Computed values

TlBa2NpO6 in C2/m by r2SCAN → E_form -2.67 eV/atom
Si3Ge(210) [diamond structure (310)] covered by CaTi2O4(001) by r2SCAN+rVV10 (remark: this method failed a lab check: work of separation) → work of separation 1.84 J m-2
trigonal In2Mg2SeS4 in P-3m1, trigonal by r2SCAN+rVV10 → C11 94.3 GPa, C12 38.5 GPa, C13 19.5 GPa, C33 58.7 GPa, C44 13.2 GPa, C14 4.1 GPa
FeTaO4 in C2/m by r2SCAN+U → electron DOS effective mass 6.4 mₑ, 300 K effective density of conduction-band states NC 4.1e+20 cm⁻³, ΔE to next CB (same spin) 0.02 eV, hole mass 4.8 mₑ, mh* (DOS) 7.8 mₑ, valence-band effective DOS at room temperature 5.4e+20 cm⁻³
Ag2ZnSiS4 in Pmn21 by r2SCAN → static relative permittivity 8.5
orthorhombic HfNb4In intermetallic in Cmmm, orthorhombic by r2SCAN → imaginary part of the dielectric constant due to interband transitions at 0.5 eV 85, imaginary part of the dielectric constant due to interband transitions at 0.75 eV 70, imaginary part of the dielectric constant due to interband transitions at 1 eV 55, imaginary part of the dielectric constant due to interband transitions at 1.25 eV 45, imaginary part of the dielectric constant due to interband transitions at 1.5 eV 33, imaginary part of the dielectric constant due to interband transitions at 2 eV 23
Y4CuTe3 in Cmmm by Boltzmann equation in the hybrid HSE06 → fractional contribution of the wave-like channel to κph at room temperature (BTE, HSE06 force constants) 4.75 %, average phonon linewidth-to-frequency ratio at room temperature from the Boltzmann transport equation with HSE06 1.18 %
hexagonal cesium tantalum sulfide CsTaS3 in P6_3mc, hexagonal by HSE06 → calculated VBM–CBM gap 1.06 eV